crystal & symmetry & case & method & remark & result \\
\hline
MgFeGe2 & Pbam & (010) surface & r2SCAN & - & surface energy 0.88 J/m2 \\
Ag16Cd8Si7CS32 & Cm & - & r²SCANh & - & energy of formation -0.54 eV/atom \\
Al2(HPO3)3·4H2O & P21 & - & r²SCAN with spin–orbit coupling & - & r2SCAN gap with the coupling 6.65 eV \\
AsIrLaPRu & Imm2 & - & r²SCAN+SOC & - & volume 18.7 Å³/atom \\
2H-CGe & - & - & PET-OMat-S (machine-learned potential) & - & volume 12.2 Å³/atom \\
ZrSHCl & R3m & - & PET-OMat-S+D3(BJ) (machine-learned potential) & - & shear modulus (Hill average) 27.54 GPa; Young's modulus (Hill average) 70.04 GPa; elastic constant C11 179.7 GPa; elastic constant C12 57.58 GPa; elastic constant C13 8.22 GPa; elastic constant C33 52.86 GPa \\
Cs3La3O8Pu & R-3m & - & r²SCAN shifted to the HSE06 gap & - & refractive index at 589 nm (across c) 1.89; refractive index at 589 nm (along c) 1.78 \\
AgBaF6Ga & P312 & p-type carriers & HSE06 with spin–orbit coupling & The holes are so heavy that they may hop rather than move in bands, which the calculation assumes & Seebeck coefficient at 300 K (doping 1e+18 per cm³) 829 μV/K; Seebeck coefficient at 300 K (doping 1e+19 per cm³) 630 μV/K; Seebeck coefficient at 300 K (doping 1e+20 per cm³) 432 μV/K; Seebeck coefficient at 300 K (doping 1e+21 per cm³) 233 μV/K \\